DFT results

We ran r2SCAN+rVV10 on Fm-3m Au(111) on R3m KBrO3(11-20) (remark: this method failed a lab check: work of separation) and found that its work of separation is 0.393 J/m². We ran r2SCAN+rVV10 on R-3c Al2O3(01-12) on R-3c Cr2O3(01-12), fit 2 and found that its work of separation is 3.90 J/m², its shortest distance across is 1.86 Å and its interface dipole is 0.127 eV. When the InGaN₂(100) [Pmc2₁] [wurtzite (11-20)]/CaSnO₃(010) [Pnma] interface is calculated with r2SCAN+rVV10, the work of separation is 3.10 J/m², the shortest distance across is 2.10 Å and the interface dipole is -0.329 eV. We ran r2SCAN+rVV10 on the Zr₅Al₃C(101̄0) [P6₃/mcm]/MnSb(101̄0) [P6₃/mmc] interface and found that its work of separation is 2.39 J/m², its shortest distance across is 2.61 Å and its contact potential is -0.0227 eV.